Calculated properties

| Formula | Space group | Case | Method | Remark | Result |
|---|---|---|---|---|---|
| ordered Hf<sub>0.5</sub>Zr<sub>0.5</sub>O<sub>2</sub> | Cmmm | substitutional lanthanum impurity at the zirconium site (La<sub>Zr</sub>) | DD-RSH-CAM | further charges may be stable | full width at half maximum of the emission band at 300 K for electron capture at charge 0 0.73 eV |
| ordered MgTe<sub>0.5</sub>Se<sub>0.5</sub> | P3m1 | missing magnesium atom (v<sub>Mg</sub>), site 1a: 0 0 0 | r2SCAN+rVV10 with HSE06 band edges | - | full width at half maximum of the emission band at 300 K for electron capture at charge -1 0.37 eV |
| P<sub>2</sub>PtS<sub>6</sub> | C2 | substitutional oxygen impurity at the sulfur site (O<sub>S</sub>), 4c (0.24, -0.0, 0.76) | r2SCAN+rVV10 with HSE06 band edges | - | full width at half maximum of the emission band at 300 K for hole capture at charge -1 0.38 eV |
| ordered Ge<sub>0.25</sub>Si<sub>0.75</sub>O<sub>2</sub> | P3<sub>2</sub>21 | substitutional aluminum impurity at the silicon site (Al<sub>Si</sub>), 6c (0.23, 0.5, 0.68) | r2SCAN with HSE06 band edges | further charges may be stable | full width at half maximum of the emission band at 300 K for electron capture at charge 0 0.85 eV |
| Cu2MgSiSe4 | Pmn21 | Cr on Mg's site | hybrid DFT (HSE06) | - | full width at half maximum of the emission band at 300 K for hole capture at charge -1 0.23 eV |
| FK<sub>5</sub>O<sub>13</sub>Si<sub>4</sub>Y<sub>2</sub> | P2<sub>1</sub>/m | missing fluorine atom (v<sub>F</sub>) | r2SCAN with HSE06 band edges | further charges may be stable | full width at half maximum of the emission band at 300 K for hole capture at charge 0 0.64 eV |
| BCa<sub>3</sub>O<sub>3</sub>Sb | P6<sub>3</sub>/mmc | substitutional fluorine impurity at the oxygen site (F<sub>O</sub>) | r2SCAN with HSE06 band edges | further charges may be stable | full width at half maximum of the emission band at 300 K for hole capture at charge -1 0.62 eV |
| BWO | Pca2<sub>1</sub> | substitutional lead impurity at the bismuth site (Pb<sub>Bi</sub>), site 4a: 0.02 0.08 0 | r2SCAN with HSE06 band edges | - | full width at half maximum of the emission band at 300 K for electron capture at charge 0 0.60 eV |
| AlSr<sub>2</sub>Te<sub>5</sub>Y | Cmc2<sub>1</sub> | antisite aluminum on the yttrium sublattice (Al<sub>Y</sub>) | r2SCAN+rVV10 with HSE06 band edges | - | full width at half maximum of the emission band at 300 K for hole capture at charge -1 0.29 eV |
| NaLi3SiO4 | I41/a | Al on Si's site | r2SCAN with HSE06 band edges | further charges may be stable | full width at half maximum of the emission band at 300 K for electron capture at charge 0 0.78 eV |
| SrY2O4 | Cmcm | Mg on Y's site | r2SCAN with HSE06 band edges | - | full width at half maximum of the emission band at 300 K for electron capture at charge 0 0.65 eV |
| Aurivillius-phase SBT | Cmc2<sub>1</sub> | substitutional tungsten impurity at the tantalum site (W<sub>Ta</sub>) | hybrid DFT (HSE06) | further charges may be stable | full width at half maximum of the emission band at 300 K for hole capture at charge 0 0.68 eV |
| SSe<sub>2</sub>Zn<sub>3</sub> | Cc | substitutional fluorine impurity at the selenium site (F<sub>Se</sub>), site 4a: 0.38 0.25 0.63 | r2SCAN with HSE06 band edges | - | full width at half maximum of the emission band at 300 K for hole capture at charge -1 0.46 eV |
| In<sub>2</sub>MoO<sub>6</sub> | P4<sub>2</sub>/mnm | substitutional niobium impurity at the molybdenum site (Nb<sub>Mo</sub>) | r2SCAN with HSE06 band edges | - | full width at half maximum of the emission band at 300 K for electron capture at charge 0 0.58 eV |
| ZnTe | F-43m | Te on Zn's site | DD-RSH-CAM | - | full width at half maximum of the emission band at 300 K for hole capture at charge -1 0.41 eV |
| theta-aluminium oxide | C2/m | substitutional magnesium impurity at the aluminum site (Mg<sub>Al</sub>), crystallographic site 4i, (x, y, z) = (0.34, 0, 0.18) | hybrid DFT (HSE06) | further charges may be stable | full width at half maximum of the emission band at 300 K for electron capture at charge 0 0.78 eV |
| YPS4 | I41/acd | Ce on Y's site, site 8b at 0 0.25 0.12 | r2SCAN with HSE06 band edges | - | full width at half maximum of the emission band at 300 K for electron capture at charge +1 0.34 eV |
| ZnZrNb2O8 | P2 | F on O's site, site 2e at 0.28 0.8 0.81 | r2SCAN with HSE06 band edges | - | full width at half maximum of the emission band at 300 K for hole capture at charge 0 0.66 eV |
| Y3TaO7 | C2221 | Gd on Y's site, site 4a at -0.03 0 0 | r2SCAN with HSE06 band edges | Its formation energy is below zero at every Fermi level, so either the crystal takes up this defect in bulk, or a competing phase that would limit it isn't listed | full width at half maximum of the emission band at 300 K for hole capture at charge -2 0.62 eV |
| O<sub>8</sub>Sr<sub>6</sub>Ti | Fm-3m | substitutional cobalt impurity at the titanium site (Co<sub>Ti</sub>) | r2SCAN with HSE06 band edges | further charges may be stable | full width at half maximum of the emission band at 300 K for hole capture at charge -2 0.62 eV |
| As<sub>5</sub>Co<sub>5</sub>Ta<sub>4</sub> | I-4 | substitutional carbon impurity at the arsenic site (C<sub>As</sub>), at (x, y, z) = (0.09, 0.21, 0.75), Wyckoff 8g | r2SCAN with HSE06 band edges | - | full width at half maximum of the emission band at 300 K for hole capture at charge -1 0.29 eV |
| 2H-MoSe2 | P63/mmc | F on Se's site | hybrid DFT (HSE06) | - | full width at half maximum of the emission band at 300 K for electron capture at charge +1 0.32 eV |
| ordered ZnSe<sub>0.875</sub>S<sub>0.125</sub> | F-43m | substitutional fluorine impurity at the selenium site (F<sub>Se</sub>), at (x, y, z) = (0.5, 0.25, 0.25), Wyckoff 24g | r2SCAN with HSE06 band edges | - | full width at half maximum of the emission band at 300 K for hole capture at charge -1 0.45 eV |
| CaO<sub>8</sub>V<sub>2</sub>Zr | I-4m2 | substitutional holmium impurity at the calcium site (Ho<sub>Ca</sub>) | r2SCAN with HSE06 band edges | further charges may be stable | full width at half maximum of the emission band at 300 K for hole capture at charge 0 0.72 eV |
| HgMgS<sub>4</sub>Zn<sub>2</sub> | I-42m | substitutional lithium impurity at the mercury site (Li<sub>Hg</sub>) | r2SCAN with HSE06 band edges | further charges may be stable | full width at half maximum of the emission band at 300 K for electron capture at charge 0 0.50 eV |
| corundum-type Mg<sub>4</sub>O<sub>9</sub>Ta<sub>2</sub> | - | substitutional aluminum impurity at the magnesium site (Al<sub>Mg</sub>), 4d (1/3, 2/3, z) with z = 0.31 | r2SCAN with HSE06 band edges | further charges may be stable | full width at half maximum of the emission band at 300 K for hole capture at charge 0 0.75 eV |
| yttrium trifluoride | P-3c1 | substitutional hafnium impurity at the yttrium site (Hf<sub>Y</sub>) | r2SCAN with HSE06 band edges | further charges may be stable | full width at half maximum of the emission band at 300 K for hole capture at charge 0 0.84 eV |
| Al<sub>4</sub>O<sub>7</sub>Sn | Pmn2<sub>1</sub> | substitutional silicon impurity at the aluminum site (Si<sub>Al</sub>), site 4b, x/a = 0.12, y/b = 0.17, z/c = 0 | r2SCAN with HSE06 band edges | - | full width at half maximum of the emission band at 300 K for hole capture at charge 0 0.65 eV |
| Ac<sub>3</sub>IS<sub>8</sub>Si<sub>2</sub> | C2/c | antisite sulfur on the iodine sublattice (S<sub>I</sub>) | r2SCAN+rVV10 with HSE06 band edges | - | full width at half maximum of the emission band at 300 K for electron capture at charge 0 0.66 eV |
| Al<sub>17</sub>N<sub>3</sub>O<sub>21</sub> | P1 | antisite nitrogen on the oxygen sublattice (N<sub>O</sub>), site 1a: 0.15 0.9 0.17 | r2SCAN with HSE06 band edges | further charges may be stable | full width at half maximum of the emission band at 300 K for electron capture at charge 0 0.81 eV |
| InAl3Sb4 | P-43m | Al vacancy | r2SCAN+rVV10 with HSE06 band edges | further charges may be stable | full width at half maximum of the emission band at 300 K for electron capture at charge -1 0.19 eV |
| La3NbO4Se2F2 | Pnma | O vacancy, site 4c at 0.28 0.25 0.4 | r2SCAN with HSE06 band edges | further charges may be stable; By its imaginary polar vibration the perfect crystal would distort at 0 K, and these numbers are for the undistorted form | full width at half maximum of the emission band at 300 K for hole capture at charge +1 0.55 eV |